Simulation summary

When the (103) surface of SrMnRuAs2 [I-4m2] (ending in half a plane of Mn over Ru and, on the other side, ending in half a plane of Mn over As) is calculated with r2SCAN meta-GGA, the averaged surface energy E_surf is 0.89 J m⁻² and the mean direction-averaged surface stress (tensile positive) is 0.9 N/m. We ran r2SCAN meta-GGA on the (110) surface of samarium indium sulfide Sm3InS6 [Pnnm, No. 58] (InS2 (out of In2S2) termination above S and, on the other side, S termination above In (out of In2S2) and S) and found that its averaged surface energy E_surf is 0.73 J m⁻², its energy of occupied surface states above the valence band maximum is 0.83 eV and its mean direction-averaged surface stress (tensile positive) is 1.2 N/m. When the (10-11) surface of MAX-phase niobium gallium carbide (C termination above Ga and, on the other side, Ga termination above Nb) is calculated with r2SCAN meta-GGA, the averaged surface energy E_surf is 2.31 J m⁻² and the mean direction-averaged surface stress (tensile positive) is 1.3 N/m. When the (11-20) surface of BiZn2SbO6 [R3, No. 146] (O termination above 2 O and BiZn2Sb and, on the other side, 2 O termination above O and BiZn2Sb) is calculated with r2SCAN meta-GGA, the averaged surface energy E_surf is 0.99 J m⁻², the depth of empty surface states below the conduction band minimum is 0.16 eV and the mean direction-averaged surface stress (tensile positive) is 1.7 N/m. We ran r2SCAN meta-GGA on the (111) surface of Tm-Zn compound TmZn [Pm-3m, No. 221] (Tm termination above Zn and, on the other side, Zn termination above Tm) and found that its averaged surface energy E_surf is 1.44 J m⁻² and its mean direction-averaged surface stress (tensile positive) is 1.0 N/m. We ran r2SCAN meta-GGA on the (100) surface of W-Fe-Pt compound WFe4Pt [F-43m, No. 216] (2 Fe termination above W and, on the other side, Pt termination above 2 Fe) and found that its averaged surface energy E_surf is 2.66 J m⁻² and its mean direction-averaged surface stress (tensile positive) is 2.3 N/m. When the (100) surface of cubic perovskite barium bismuthate (BaO termination above BiO2 and, on the other side, BiO2 termination above BaO) is calculated with r2SCAN meta-GGA, the averaged surface energy E_surf is 0.74 J m⁻² and the mean direction-averaged surface stress (tensile positive) is 1.3 N/m. We ran r2SCAN+rVV10 on the (101) surface of AgCuZnSnTe4 [I-4] (ending in half a plane of Zn over Te) and found that its averaged surface energy E_surf is 0.49 J m⁻² and its mean direction-averaged surface stress (tensile positive) is 0.1 N/m. We ran r2SCAN meta-GGA on the (100) surface of Ti4CN3 [Pm-3m, No. 221] (Ti2CN termination above Ti2N2 and, on the other side, Ti2N2 termination above Ti2CN) and found that its averaged surface energy E_surf is 1.52 J m⁻² and its mean direction-averaged surface stress (tensile positive) is 4.0 N/m. When the (10-11) surface of iron niobium sulfide FeNb3S6 [P6322, No. 182] (Nb termination above S, S, Nb, S and Fe and, on the other side, S termination above S, Nb, S, S, Nb, S, S, Nb, S and Fe) is calculated with r2SCAN meta-GGA, the averaged surface energy E_surf is 1.35 J m⁻² and the mean direction-averaged surface stress (tensile positive) is 0.5 N/m. When the (10-11) surface of Zr5C3N2 [R-3m, No. 166] (C termination above Zr, N, Zr and Zr and, on the other side, N termination above Zr, C, C, Zr and Zr) is calculated with r2SCAN meta-GGA, the averaged surface energy E_surf is 3.22 J m⁻² and the mean direction-averaged surface stress (tensile positive) is 0.0 N/m. When the (110) surface of cubic Laves phase HfFe2 (half a layer of Fe termination above HfFe) is calculated with r2SCAN meta-GGA, the averaged surface energy E_surf is 2.70 J m⁻² and the mean direction-averaged surface stress (tensile positive) is 1.5 N/m. When the (100) surface of La-Rh-In compound La2RhIn8 [P4/mmm, No. 123] (5 In termination above La2RhIn3 and, on the other side, La2RhIn3 termination above 5 In) is calculated with r2SCAN meta-GGA, the averaged surface energy E_surf is 0.89 J m⁻² and the mean direction-averaged surface stress (tensile positive) is 1.2 N/m. We ran r2SCAN meta-GGA on the (10-11) surface of barium calcium ruthenium oxide Ba3CaRuO6 [R-3c, No. 167] (O termination above BaCa and, on the other side, Ba termination above O) and found that its averaged surface energy E_surf is 1.01 J m⁻² and its mean direction-averaged surface stress (tensile positive) is 0.6 N/m. When the (001) surface of lead sulfide PbS3 [P21/m, No. 11] (S termination above S and S and, on the other side, Pb termination above S) is calculated with r2SCAN+rVV10, the averaged surface energy E_surf is 0.18 J m⁻², the cleavage energy is 23.1 meV Å⁻² and the mean direction-averaged surface stress (tensile positive) is 0.0 N/m. When the (0001) surface of δ-MoN [P63mc] (ending in N over 4 Mo and, on the other side, ending in 3 N over 4 Mo) is calculated with r2SCAN meta-GGA, the averaged surface energy E_surf is 3.13 J m⁻² and the mean direction-averaged surface stress (tensile positive) is -0.7 N/m. When the (0001) surface of iridium boride Ir2B3 [P63/mmc, No. 194] (Ir termination above B and, on the other side, B termination above Ir) is calculated with r2SCAN meta-GGA, the averaged surface energy E_surf is 2.63 J m⁻² and the mean direction-averaged surface stress (tensile positive) is -3.0 N/m. We ran r2SCAN meta-GGA on the (001) surface of barium hexahydroxocuprate(II) [P21/c, No. 14] (O termination above 2 H, Cu, half a layer of H and O and, on the other side, half a layer of H termination above O) and found that its averaged surface energy E_surf is 0.52 J m⁻², its depth of empty surface states below the conduction band minimum is 0.82 eV and its mean direction-averaged surface stress (tensile positive) is 0.1 N/m. When the (10-10) surface of ordered HgTe0.2Se0.8 [P3m1, No. 156] (Hg5Te2Se3 termination above Hg5Se5 and, on the other side, Hg5Se5 termination above Hg5Te2Se3) is calculated with r2SCAN+rVV10, the averaged surface energy E_surf is 0.24 J m⁻² and the mean direction-averaged surface stress (tensile positive) is 0.2 N/m. When the (110) surface of Cu2ZnGaTe4 [I-42m] (ending in ZnGaTe2 over Cu2Te2 and, on the other side, ending in Cu2Te2 over ZnGaTe2) is calculated with r2SCAN+rVV10, the averaged surface energy E_surf is 0.53 J m⁻² and the mean direction-averaged surface stress (tensile positive) is 0.4 N/m. We ran r2SCAN meta-GGA on the (100) surface of Co-Pd-Cu compound CoPd3Cu2 [P4/mmm, No. 123] (CoCu2 termination above 3 Pd and, on the other side, 3 Pd termination above CoCu2) and found that its averaged surface energy E_surf is 1.81 J m⁻² and its mean direction-averaged surface stress (tensile positive) is 1.4 N/m.